DFT results

ordered Sr$_{0.25}$Ca$_{0.75}$Te$_{0.5}$S$_{0.5}$ in Cmmm, -0.75% biaxial strain in the (001) plane; DFT (r2SCAN); lowest optical phonon at the zone centre (negative if imaginary): 39.90 cm⁻¹; mean electronic relative permittivity: 5.194; long-wavelength refractive index (mean over directions): 2.279
MgZn4Se3Te2 in Cm; DFT (PBEsol); lowest optical phonon at the zone centre (negative if imaginary): 46.40 cm⁻¹
In3Ga2N4As in R3m; SevenNet-l3i5 (machine-learned potential); lowest optical phonon at the zone centre (negative if imaginary): 44.02 cm⁻¹
Co3Ni in R-3m; SevenNet-l3i5 (machine-learned potential); lowest optical phonon at the zone centre (negative if imaginary): 95.71 cm⁻¹
Mg6SiO8 in Fm-3m; PET-OMat-S (machine-learned potential); lowest optical phonon at the zone centre (negative if imaginary): 208.7 cm⁻¹; mean lattice thermal conductivity at 300 K: 13.96 W/(m K); mean lattice thermal conductivity at 300 K with a single isotope of each element: 14.34 W/(m K)
ordered Ga$_{0.8}$Al$_{0.2}$ in C2/m; hybrid DFT (HSE06); lowest optical phonon at the zone centre (negative if imaginary): 75.68 cm⁻¹
YCoH6 in R-3m; DFT (r2SCAN); lowest optical phonon at the zone centre (negative if imaginary): 90.37 cm⁻¹
ordered Sn$_{0.5}$Ge$_{0.5}$ in P$\bar{3}$m1, at 4 GPa; hybrid DFT (HSE06); lowest optical phonon at the zone centre (negative if imaginary): 31.69 cm⁻¹
TiAuGa$_2$ in P4/mmm, on the lattice of TiAuAl2; hybrid DFT (HSE06); lowest optical phonon at the zone centre (negative if imaginary): 87.96 cm⁻¹
PdO2F in C2221; hybrid DFT (HSE06); lowest optical phonon at the zone centre (negative if imaginary): 93.18 cm⁻¹
LiTaRuPb in F-43m; PET-OMat-S (machine-learned potential); lowest optical phonon at the zone centre (negative if imaginary): 125.8 cm⁻¹
TiMo$_7$ in P4/mmm, -3% biaxial strain in the (001) plane, other dimensions held; PET-OMat-S (machine-learned potential); lowest optical phonon at the zone centre (negative if imaginary): 162.1 cm⁻¹
Ba$_2$HfS$_2$Se$_2$ in I4/mmm, +2.4% biaxial strain in the (001) plane, other dimensions held; DFT (PBEsol); lowest optical phonon at the zone centre (negative if imaginary): 45.84 cm⁻¹
Cu$_2$CdGeS$_2$Te$_2$ in Fmm2; PET-OMat-S (machine-learned potential); lowest optical phonon at the zone centre (negative if imaginary): 40.40 cm⁻¹; mean lattice thermal conductivity at 300 K: 2.047 W/(m K); mean lattice thermal conductivity at 300 K with a single isotope of each element: 2.066 W/(m K)
Cd4Zn3S6Se in R3m, +0.5% biaxial strain in the (0001) plane; hybrid DFT (HSE06); lowest optical phonon at the zone centre (negative if imaginary): 25.87 cm⁻¹
MgCd$_2$ZnSO$_3$ in Pm, -0.8% uniaxial strain along [010]; DFT (PBEsol); lowest optical phonon at the zone centre (negative if imaginary): 59.32 cm⁻¹
Si$_5$C in P3m1, -0.8% biaxial strain in the (0001) plane; MACE-MPA-0 (machine-learned potential); lowest optical phonon at the zone centre (negative if imaginary): 95.99 cm⁻¹
Pd$_5$Pb in R32; PET-OMat-S (machine-learned potential); lowest optical phonon at the zone centre (negative if imaginary): 56.13 cm⁻¹
NiSn in P6$_3$/mmc, +1.5% uniaxial strain along [0001], other dimensions held; DFT (PBEsol); lowest optical phonon at the zone centre (negative if imaginary): 134.3 cm⁻¹
Ti$_4$PbSiN$_2$ in P$\bar{6}$m2; PET-OMat-S (machine-learned potential); lowest optical phonon at the zone centre (negative if imaginary): 61.05 cm⁻¹
β-molybdenum digermanide, +1.5% shear strain between [001] and [100]; PET-MAD-S 1.6 (machine-learned potential); lowest optical phonon at the zone centre (negative if imaginary): 182.0 cm⁻¹
ordered In$_{0.5}$Ga$_{0.5}$P in P3m1; DFT (PBEsol); lowest optical phonon at the zone centre (negative if imaginary): 59.81 cm⁻¹; mean lattice thermal conductivity at 300 K: 42.48 W/(m K); lattice thermal conductivity across the c axis at 300 K: 43.82 W/(m K); lattice thermal conductivity along the c axis at 300 K: 39.78 W/(m K); mean lattice thermal conductivity at 300 K with a single isotope of each element: 43.66 W/(m K)
InAlB2N4 in Pmm2; DFT (PBEsol); lowest optical phonon at the zone centre (negative if imaginary): 155.2 cm⁻¹; mean lattice thermal conductivity at 300 K: 24.35 W/(m K); mean lattice thermal conductivity at 300 K with a single isotope of each element: 24.50 W/(m K)
V$_6$AlGe in Amm2; PET-OMat-S (machine-learned potential); lowest optical phonon at the zone centre (negative if imaginary): 93.86 cm⁻¹